Computed values

r2SCAN run on BaB6 in #221 finished: unit cell volume = 77.70 Å³, number of atoms in the cell = 7, volume per atom = 11.10 Å³
r2SCANh run on Co2B in #140 finished: conventional cell volume (12 atoms) = 103.1 Å³
HSE06 run on MgBeGe2P3Sb in #1 finished: unit-cell volume = 171.4 Å³, number of atoms in the cell = 8
r2SCAN+D3(BJ) run on Zr3TiN in #221 finished: unit cell volume = 89.65 Å³, number of atoms in the cell = 5
r2SCAN run on Cu3NiO6 in Cmmm finished: volume of the unit cell = 194.4 Å³, number of atoms in the cell = 20, volume per atom = 9.720 Å³
LDA run on CdAsP in #24 finished: unit cell volume = 266.7 Å³, number of atoms in the cell = 12
PBEsol run on GeSiO4 in P63 finished: volume of the unit cell = 198.6 Å³, number of atoms in the cell = 12, volume per atom = 16.55 Å³
HSE06 run on Mg4IrCu in I422 finished: conventional cell volume (Z = 2) = 218.3 Å³, volume per atom = 18.19 Å³
r2SCAN run on CaB2TeO6 in #145 finished: unit cell volume = 711.0 Å³, number of atoms in the cell = 60
MACE-MPA-0 (machine-learned potential) run on Zr2CrZn3 in #166 finished: unit-cell volume (hexagonal axes) = 298.3 Å³, number of formula units Z = 3, volume per atom = 16.57 Å³
PBEsol run on Pt3Cu2Al3 in #99 finished: volume of the conventional unit cell = 113.1 Å³, number of atoms in the cell = 8, volume per atom = 14.14 Å³
r2SCAN+SOC run on ordered Ga0.75Al0.25P0.5Sb0.5 in #156 finished: volume of the conventional unit cell (8 atoms) = 195.4 Å³
PBEsol+SOC run on ordered Sn0.5Ge0.5 in #119 finished: volume of the unit cell = 90.39 Å³, number of atoms in the cell = 4
r2SCAN+rVV10 run on RbKNaAs in P-3m1 finished: cell volume = 266.7 Å³, number of atoms in the cell = 8
MACE-MPA-0 (machine-learned potential) run on Cu2CdGeS2Te2 in #5 finished: unit-cell volume (Z = 2) = 396.9 Å³
SevenNet-0 (machine-learned potential) run on ordered BaCl1.5Br0.5 in #164 finished: conventional cell volume (6 atoms) = 180.8 Å³, volume per atom = 30.13 Å³
PET-OMat-S (machine-learned potential) run on ordered InAs0.4Sb0.6 in #44 finished: volume of the conventional unit cell (20 atoms) = 673.0 Å³
PBEsol run on Ba2LaTaO6 in Fm-3m finished: unit cell volume (40 atoms) = 649.6 Å³, volume per atom = 16.24 Å³
r2SCAN run on NdBO3 in #62 finished: cell volume (20 atoms) = 234.6 Å³, volume per atom = 11.73 Å³
r2SCAN run on LaMgIn in #189 finished: unit cell volume (9 atoms) = 258.4 Å³, volume per atom = 28.71 Å³
PET-OMat-S (machine-learned potential) run on Zr2RuCo in #166 (remark: not the ground state) finished: unit cell volume (hexagonal axes, Z = 3) = 203.9 Å³, volume per atom = 16.99 Å³
r2SCAN run on Ga4Al2NSb5 in #6 finished: unit cell volume = 309.1 Å³, number of atoms in the cell = 12
r2SCAN run on Sr2Cu2ZrS5 in #12 finished: volume of the unit cell = 413.8 Å³, number of atoms in the cell = 20
r2SCAN+rVV10 run on ScTiFe4 in #216 (remark: doubtful) finished: unit cell volume (24 atoms) = 331.8 Å³, volume per atom = 13.83 Å³